Simulation summary

| Formula | Symmetry | Functional | Result |
|---|---|---|---|
| ZnNi₂FeN | #123 | r2SCAN | largest spin magnetic moment in an atom-centered sphere 2.24 μB |
| FrCm(SeO₄)₂ | #147 | r2SCAN | largest spin magnetic moment in an atom-centered sphere 6.41 μB |
| Sn₇Fe₂La₃ | #65 | r2SCAN | largest spin magnetic moment in an atom-centered sphere 2.45 μB |
| PaLiKS₃ | #63 | r2SCAN | largest spin magnetic moment in an atom-centered sphere 0.94 μB; energy difference E_non-AM − EAM between the most stable non-altermagnetic and altermagnetic orders -1.3 meV per magnetic atom |